Calculations on substitutional copper on the aluminum site in YAM (YAM) with the study of a defect (r2SCAN, along one configuration coordinate) yield a full width at half height of the defect luminescence band at 300 K of 0.70 eV and a Huang–Rhys parameter S of the defect center of 16.0.